[r2SCAN+rVV10] ML MoS2/Sc(10-10) (remark: the sheet didn't stay whole): unrelaxed work of separation W_sep = 3.32 J m⁻², interface distance d = 1.75 Å, contact work function = 3.69 eV, vacuum level change (sheet-covered minus bare surface) = 1.29 eV
[r2SCAN+rVV10] ML PtS2/Pd(111): unrelaxed work of separation W_sep = 1.73 J m⁻², interface distance d = 2.12 Å, contact work function = 5.39 eV, vacuum level change (sheet-covered minus bare surface) = 0.0453 eV
[r2SCAN+rVV10] ML InSe/Nb2CS2: unrelaxed work of separation W_sep = 0.257 J m⁻², interface distance d = 3.31 Å, contact work function = 5.88 eV, vacuum level change (sheet-covered minus bare surface) = -0.243 eV
[r2SCAN+rVV10] ML SnSe2/TiS2: unrelaxed work of separation W_sep = 0.245 J m⁻², interface distance d = 3.31 Å, contact work function = 6.00 eV, vacuum level change (sheet-covered minus bare surface) = -0.209 eV
[r2SCAN+rVV10] ML ZrS3/Ir(111) (remark: the sheet didn't stay whole): unrelaxed work of separation W_sep = 2.279 J m⁻², interface distance d = 2.237 Å, contact work function = 5.628 eV, vacuum level change (sheet-covered minus bare surface) = -0.685 eV
[r2SCAN+rVV10] monolayer MoTe2 on TaSe2: unrelaxed work of separation W_sep = 0.342 J m⁻², interface distance d = 3.46 Å, contact work function = 5.62 eV, vacuum level change (sheet-covered minus bare surface) = -0.558 eV
[r2SCAN+rVV10] monolayer ZrNCl on HfTe2: unrelaxed work of separation W_sep = 0.202 J m⁻², interface distance d = 3.55 Å, contact work function = 4.97 eV, vacuum level change (sheet-covered minus bare surface) = -0.0831 eV
[r2SCAN+rVV10] ML TiS3/RhTe2: unrelaxed work of separation W_sep = 0.354 J m⁻², interface distance d = 3.242 Å, contact work function = 5.169 eV, vacuum level change (sheet-covered minus bare surface) = 0.033 eV
[r2SCAN+rVV10] ML MoS2/W(111) (remark: the sheet didn't stay whole): unrelaxed work of separation W_sep = 2.511 J m⁻², interface distance d = 1.777 Å, contact work function = 4.232 eV, vacuum level change (sheet-covered minus bare surface) = 0.640 eV
[r2SCAN+rVV10] ML arsenene/MoSi2(110): unrelaxed work of separation W_sep = 1.36 J m⁻², interface distance d = 2.48 Å, contact work function = 4.21 eV, vacuum level change (sheet-covered minus bare surface) = 0.185 eV
[r2SCAN+rVV10] ML BiOI/TiTe2: unrelaxed work of separation W_sep = 0.219 J m⁻², interface distance d = 3.72 Å, contact work function = 5.07 eV, vacuum level change (sheet-covered minus bare surface) = -0.0993 eV